Calculated properties

orthorhombic Zr2UF11 (Ibam) / r2SCAN+U / mean electron mass: 3.30 electron masses
tetragonal CdK2GeSe4 (I-4) / PBEsol+D3 (remark: doubtful: it relaxed to a cell whose proportions differ from the given one's by over 8%) / mean electron mass: 0.26 electron masses
orthorhombic AlInLi2F6 (Imm2) / r²SCAN / mean electron mass: 1.10 electron masses
monoclinic Cu3InS2 (C2/m) / LDA (remark: doubtful: the gap is so narrow that the bands may be inverted) / mean electron mass: 0.36 electron masses
CeAl(BO3)2 (R-3) / r2SCAN+U / mean electron mass: 6.70 electron masses
orthorhombic AlOF (Pnma) / r²SCAN / mean electron mass: 0.47 electron masses
monoclinic Ta2GaScO8 (Cm) / r²SCAN / mean electron mass: 1.10 electron masses
Li4SiGeS6 (P1) / GGA-PBEsol / mean electron mass: 1.24 electron masses
hexagonal SrHOF (P63mc), strained +3% in shear between [1-100] and [11-20] / mBJ / mean electron mass: 0.61 electron masses
orthorhombic Cd3STe2 (Imm2), using the Hg3STe2 cell parameters / GGA-PBEsol / mean electron mass: 0.06 electron masses
monoclinic MgGeO3 (C2/m) / AM05 / mean electron mass: 0.34 electron masses
rhombohedral Be2Ag2NaF7 (R32) / r²SCAN / mean electron mass: 0.83 electron masses